Calculated properties

When O6PoTl6 (No. 148) is calculated with DFT (r2SCAN), the electron density of states mass is 1.5 m_e, the effective density of conduction states at 300 K is 4.4e+19 per cm³, the distance to the next conduction band is 1.18 eV, the hole mass is 2.0 m_e, the hole density of states mass is 7.6 m_e and the effective density of valence states at 300 K is 5.2e+20 per cm³.

When K2NpO2Br4 (C2/m) is calculated with r2SCAN+rVV10, the sizes of spin moments (with spin-orbit coupling, Np) is 0.75 μB.